Simulation summary

DFT-r2SCAN gives Nb2AuSn in P4/mmm an absorptive part of the interband relative permittivity at 0.5 eV of 64, an absorptive part of the interband relative permittivity at 0.75 eV of 40, an absorptive part of the interband relative permittivity at 1 eV of 31, an absorptive part of the interband relative permittivity at 1.25 eV of 28, an absorptive part of the interband relative permittivity at 1.5 eV of 23 and an absorptive part of the interband relative permittivity at 2 eV of 17.
DFT-r2SCAN gives TiMnPt6 in P63/mmc an atomic volume of 15.0 Å^3/atom.
DFT-r2SCAN predicts that Ni2AuSi4 in R-3m has a density of states at the Fermi level with spin-orbit coupling of 0.20 per eV per atom.
DFT-r2SCAN gives Ti2Pt2InSb in I-42d a m_h (∥ ab) of 1.4 m_0 and a m_h* (∥ c) of 1.5 m_0.